According to HSE06 with spin–orbit coupling, n-type carriers in LaNb3O9 in P21/m has a thermopower S with 1e+18 carriers/cm³ at 600 K of -694 μV/K, a thermopower S with 1e+19 carriers/cm³ at 600 K of -496 μV/K, a thermopower S with 1e+20 carriers/cm³ at 600 K of -302 μV/K and a thermopower S with 1e+21 carriers/cm³ at 600 K of -131 μV/K. At the DFT-r2SCAN level, Y2MgRh4Si3 in P-4m2 shows an atomic volume of 16.9 Å^3/atom. At the DFT-r2SCAN level, Tb(OH)2Cl in P21/m shows a 44 component of the elastic stiffness tensor in Voigt notation of 34.8 GPa, a 55 component of the elastic stiffness tensor in Voigt notation of 11.8 GPa, a 66 component of the elastic stiffness tensor in Voigt notation of 54.5 GPa, a 15 component of the elastic stiffness tensor in Voigt notation of -15.4 GPa, a 25 component of the elastic stiffness tensor in Voigt notation of 8.6 GPa and a 35 component of the elastic stiffness tensor in Voigt notation of -9.2 GPa. According to DFT-r2SCAN, MgZrRhIr in F-43m has an average Bader volume per Mg atom of 5.1 Å3, an average Bader volume per Zr atom of 12.3 Å3, an average Bader volume per Rh atom of 21.6 Å3 and an average Bader volume per Ir atom of 25.8 Å3.